First-principles data

Calculations on the (1 1 0) face of Co4Zn intermetallic (space group I4/m) (thickness t = 3.9 Å) with DFT-HSE06 (remark: doubtful: the run may have ended in a false, metastable or unconverged electronic or spin state) yield a magnetic moment per atom of 1.55 Bohr magnetons per atom. Calculations on Pd5AuSn3 (space group P63/mcm) with DFT-HSE06 yield a cell volume per atom of 17.1 A^3/atom.